SmAuAs$_2$ (Pnma) | r2SCAN | unit cell volume 341.9 Å³ | number of formula units Z 4
WTe$_3$O$_9$ (P1) | r2SCAN+rVV10 | unit cell volume (26 atoms) 364.0 Å³
Rb$_3$TaSe$_3$Te (Cmc2$_1$) | PET-OMAD-S+D3(BJ) (machine-learned potential) | unit cell volume 1083 Å³ | number of formula units Z 4
Rb$_3$KI$_4$ (Cmmm) | r2SCAN | unit cell volume 786.5 Å³ | number of formula units Z 2 | volume per atom 49.16 Å³